Calculated properties

[PBEsol] orthorhombic Pb2TiSnO6 (Pmm2): unit cell volume (10 atoms) = 131.5 Å³
[r²SCAN+rVV10] orthorhombic ThNi (Cmcm): volume of the conventional unit cell = 169.6 Å³, number of atoms in the cell = 8
[r2SCAN] hexagonal Hf2Sn (P63/mmc): unit cell volume = 127.9 Å³, number of formula units Z = 2
[r2SCAN] hexagonal Ag3Sn (P-6m2): volume of the unit cell = 78.20 Å³, number of formula units Z = 1, volume per atom = 19.55 Å³